VGaF6 (R-3)
functional: r2SCAN+U shifted to the HSE06 gap
n∞: 1.50
high-frequency dielectric constant: 2.26
n at 589 nm: 1.52
long-wavelength Δn: 0.000
birefringence (λ = 589 nm): 0.000
Abbe no.: 69

monoclinic Bi2Te4O11, Te_i
functional: r2SCAN with HSE06 band edges
zero-phonon energy for electron capture at a centre of charge +1: 2.34 eV
Franck-Condon shift dFC for capture of an electron by a center of charge +1: 1.17 eV
average phonon energy for electron capture in charge state +1: 34 meV
classical electron capture barrier for charge state +1: 0.30 eV
PL band maximum ħω_max for radiative capture of a CBM electron in charge state +1: 1.18 eV
emission FWHM at room temperature for electron capture in charge state +1: 0.62 eV

AlRh3La2Si4 (P-4m2)
functional: r²SCAN
unscreened Drude ħω_p: 4.13 eV
lowest bare plasma energy over all polarisations: 2.43 eV
energy of the lowest plasmon mode: 15.71 eV
plasmonic quality factor −ε1/ε2 at 633 nm: 0.06
solar absorptance αs (opaque): 44 %
visible light transmittance of a 10 nm film: 34 %

Hg2ZnS3 (Cc)
functional: PET-OMat-S (machine-learned potential)
bulk modulus K: 55 GPa